{"formula": "Hf5Nb4C6", "sg": "P1", "xc": "DFT (PBEsol)", "cell volume (Z = 1) [Å³]": 203.9}
{"formula": "RaAsH", "sg": "R3m", "xc": "DFT (PBEsol)", "unit cell volume (hexagonal axes) [Å³]": 246.1, "number of atoms in the cell": 9}
{"formula": "Rb3Rh2I9", "sg": "P6_3/m", "xc": "vdW-DF-cx", "volume of the unit cell (28 atoms) [Å³]": 1049}
{"formula": "KTaO3", "sg": "R-3", "xc": "r²SCAN+rVV10", "volume of the conventional unit cell (hexagonal axes, Z = 6) [Å³]": 449.4}
{"formula": "RhCu2Al", "sg": "P4mm", "xc": "DFT (PBEsol)", "conventional cell volume [Å³]": 49.75, "number of atoms in the cell": 4, "volume per atom [Å³]": 12.44}
{"formula": "PdCuAl2", "sg": "P4/mmm", "xc": "DFT (PBEsol)", "cell volume V [Å³]": 54.07, "number of atoms in the cell": 4}
{"formula": "AgAl3", "sg": "P4/mmm", "xc": "DFT (PBE)", "unit-cell volume (Z = 1) [Å³]": 67.14}
{"formula": "Bi2Ir2O7", "sg": "Fd-3m", "xc": "PET-OMAD-S (machine-learned potential)", "volume of the conventional unit cell (88 atoms) [Å³]": 1093}